DFT results

Crystal; Space group; System; Method; E_form at the VBM (q = +2) [eV]; E_form at the VBM (q = +1) [eV]; E_form at the VBM (q = 0) [eV]; E_form at the VBM (q = -1) [eV]
Ca3Al3NbSi2O14; P321, trigonal; Mg_Al, in the growth that favours it most; r2SCAN with HSE06 band edges; 1.67; 2.00; 2.01; 3.43